When zinc-blende ZnS (F-43m) (-1.5% uniaxial strain along [001]) is calculated with Stillinger-Weber (force field), the strain-induced change in total energy is 0.749 meV per atom and the uniaxial stress σ (positive in tension) is -0.808 GPa.
When alpha-Li₂O (-1% isotropic strain within the (001) plane) is calculated with LDA, the strain-induced change in total energy is 1.435 meV per atom and the direction-averaged in-plane stress σip (positive for tension) is -2.566 GPa.
We ran PBEsol+D3(BJ) on B1 LiF (+0.5% isotropic strain within the (111) plane) and found that its strain-induced change in total energy is -0.058 meV per atom and its direction-averaged in-plane stress σip (positive for tension) is 0.910 GPa.
We ran GFN1-xTB (tight binding) on ordered AlP₀.₅As₀.₅ (R3m, No. 160) (-3% isotropic strain within the (0001) plane) and found that its strain-induced change in total energy is 18.68 meV per atom and its direction-averaged in-plane stress σip (positive for tension) is -4.864 GPa.